BaPdInGa (R3m, rhombohedral) by r2SCAN -> stiffness coefficient c11 92.6 GPa, stiffness coefficient c12 47.0 GPa, stiffness coefficient c13 32.1 GPa, stiffness coefficient c33 66.4 GPa, stiffness coefficient c44 19.4 GPa, stiffness coefficient c14 -1.4 GPa